First-principles data

Calculations on Mg6Se5S (C2/m, no. 12) (temperature: 300, mass of: S, mass: 79.0) with Boltzmann equation in r2SCAN+rVV10, with S's mass set to 79 yield a four-phonon scattering fraction for heat-carrying modes at 300 K from the Boltzmann transport equation with r2SCAN and an altered atomic mass for one element of 13.4 %, a phonon mean free path at 50% cumulative lattice thermal conductivity at 300 K (BTE, r2SCAN, one element's mass changed) of 31.5 nm, a BTE-calculated LTC along the a axis at 300 K using r2SCAN with one element assigned a different mass of 7.53 W/m-K, a κL along b at 300 K (r2SCAN, phonon BTE, modified mass for one element) of 5.55 W/m-K and a c-axis lattice thermal conductivity at 300 K from the Boltzmann transport equation in r2SCAN with the atomic mass of one element altered of 7.34 W/m-K.